First-principles data

Ba4Cr2NbS9 in P321 by hybrid DFT (HSE06) => computed least direct gap 1.66 eV
Cu2UO2(PO4)2 in C2/m, (20-1) surface, ending in O over P, 2 O and O, from the bulk band edges by DFT (r2SCAN) => surface electron affinity 8.32 eV
orthorhombic Ce$_{2}$Rh$_{3}$Ge$_{5}$ (cerium rhodium germanide) in Ibam, #72 by DFT (r2SCAN) => states at the Fermi level 0.69 per eV per atom
GeIrO4 in P21/c by hybrid DFT (HSE06) => energy of formation -1.23 eV per atom